Ba0.35Sr0.65MoO4 (#88), random solid solution / HSE06 / calculated VBM–CBM gap: 5.3 eV
VWAsP (Pmn21), (100) surface, 9.8 Å film / SG4 / calculated VBM–CBM gap: 0.0 eV
FeTaSe3 (Cmc21) / HSE06 / calculated VBM–CBM gap: 0.1 eV
orthorhombic TaVMo (#74) / HSE06 / calculated VBM–CBM gap: 0.0 eV
trigonal YSc2Ga3N6 (#164), at the lattice parameters of YSc2Al3N6 / HSE06 / calculated VBM–CBM gap: 1.3 eV
tetragonal TlF (#129) / r2SCAN+rVV10 / calculated VBM–CBM gap: 3.1 eV
In2NpBr6 (P21/c) / HSE06 / calculated VBM–CBM gap: 1.9 eV
rhombohedral Ba2AuN (#166) / HSE06 / calculated VBM–CBM gap: 1.2 eV
triclinic LiNpO2(PO4) (#2) / r2SCAN+U / calculated VBM–CBM gap: 2.2 eV
cubic Co2ZnGe (#225) / r²SCAN / calculated VBM–CBM gap: 0.0 eV
antifluorite Li2S / WC / calculated VBM–CBM gap: 3.2 eV
cubic Sr2Nb2O7 (#227) / HSE06 / calculated VBM–CBM gap: 2.2 eV; vs observed: Sr2Nb2O7 (phase not stated): band gap = 3.9 eV (indirect, with tail to 3.4 eV, photoelectrolysis quantum efficiency)
rhombohedral Ti2Pt2PbSi (#160) / evGW0@r2SCAN / calculated VBM–CBM gap: 1.0 eV
rhombohedral Pb2ZrNbO6 (#160) / HSE03 (remark: doubtful: a missing or small moment may come from starting with too little spin, or none) / calculated VBM–CBM gap: 0.0 eV
tetragonal CuAlSiTe4 (#82), ε_biax = -2% in the (001) plane / HSE06 / calculated VBM–CBM gap: 1.7 eV
PrPaC2 (R-3m) / HSE06 (remark: 4f levels left out) / calculated VBM–CBM gap: 0.0 eV
monoclinic Zr2GaS4 (#10) / HSE06 / calculated VBM–CBM gap: 0.0 eV
cubic SnGe (#216), ε_biax = +4.5% in the (001) plane / LDA / calculated VBM–CBM gap: 0.0 eV
monoclinic AuNpO5 (#12) / HSE06 / calculated VBM–CBM gap: 1.6 eV
tetragonal MgPt2Ga (#139) / TPSS / calculated VBM–CBM gap: 0.0 eV
hexagonal ZrAg5 (#189) / r²SCAN / calculated VBM–CBM gap: 0.0 eV
Mg3Sc4Ru (P4/mmm), (110) surface, 4.5 Å film / r²SCAN / calculated VBM–CBM gap: 0.0 eV
B1 NpTe, (1 1 0) slab, 6.5 Å thick film / r²SCAN / calculated VBM–CBM gap: 0.0 eV
tetragonal Mg3Zn2In (#123) / PBEsol+D3 / calculated VBM–CBM gap: 0.0 eV